Calculated properties

Compound  Symmetry  Functional  Result
LaY2Cu2Ga2  R-3m  r²SCAN  interband ε2 (3 eV) 11; interband ε2 (5 eV) 7.6
AmTc$_2$O$_8$  #164  r2SCAN+rVV10  interband ε2 (0.5 eV) 15; interband ε2 (0.75 eV) 17; interband ε2 (1 eV) 9.0; interband ε2 (1.25 eV) 3.2; interband ε2 (1.5 eV) 1.5; interband ε2 (2 eV) 0.54
Ca$_5$Pd$_4$Zn  #123  r²SCAN  interband ε2 (3 eV) 4.1; interband ε2 (5 eV) 3.6
BaSn3  R-3m  r²SCAN  interband ε2 (3 eV) 12; interband ε2 (5 eV) 5.6
PtAg$_2$Au  #12  r²SCAN  interband ε2 (3 eV) 9.9; interband ε2 (5 eV) 5.2
Sc2Ni4Zn3  Cmce  r²SCAN  interband ε2 (3 eV) 13; interband ε2 (5 eV) 5.3
Hf$_4$Zn$_3$Ga  #25  r²SCAN  interband ε2 (0.5 eV) 50; interband ε2 (0.75 eV) 29; interband ε2 (1 eV) 22; interband ε2 (1.25 eV) 18; interband ε2 (1.5 eV) 13; interband ε2 (2 eV) 12
ordered W$_{0.75}$Mo$_{0.25}$  #123  r²SCAN  interband ε2 (3 eV) 23; interband ε2 (5 eV) 23